First-principles data

CaNi2Cu (space group R-3m) by r2SCAN => 400–700 nm absorption cross section per volume of a sphere in water in the small-particle limit 19 μm²/μm³, 700–1350 nm absorption cross section per volume of a sphere in water in the small-particle limit 4.8 μm²/μm³
ScAlB4 (space group Cmmm) by r2SCAN => 400–700 nm absorption cross section per volume of a sphere in water in the small-particle limit 16 μm²/μm³, 700–1350 nm absorption cross section per volume of a sphere in water in the small-particle limit 5.7 μm²/μm³